{"compound": "Rb3Sc3TiS8", "space_group": "R-3m, no. 166", "method": "HSE06", "calculated VBM–CBM gap [eV]": 2.0}
{"compound": "Pb2InBr5", "space_group": "P2_1/c, no. 14", "method": "HSE06", "calculated VBM–CBM gap [eV]": 3.1}